Calculated properties

Task: estimate the r2SCAN result for ordered Ba₁.₅Sr₀.₅In (Pmc2₁).
Answer: density of states at the Fermi energy 1.04 per eV per atom

Task: estimate the r2SCAN result for Pd₆BP (P3̄1c).
Answer: unscreened intraband plasma energy 3.11 eV, −ε1/ε2 at 633 nm 0.19, absorptance averaged over the solar spectrum in the opaque limit 44 %, T_vis of a 10 nm film 32 %, hyperbolic bandwidth 0.00 eV and average interband ε₂ between 800 and 2500 nm 38

Q: What does r2SCAN give for the 155Gd Mössbauer spectrum of Gd₂OSeF₂ (P6₃/m)?
A: The average isomer shift relative to the SmPd₃ source is 0.58 mm/s.

Task: estimate the r2SCAN result for Ca3Pd4In2 (C2/m).
Answer: occupation n_4d per Pd atom 9.5, occupied Pd 4d band center relative to the Fermi level -2.94 eV, occupation n_5s per In atom 1.4, occupied In 5s band center relative to the Fermi level -5.77 eV, occupation n_5p per In atom 2.5 and occupied In 5p band center relative to the Fermi level -2.44 eV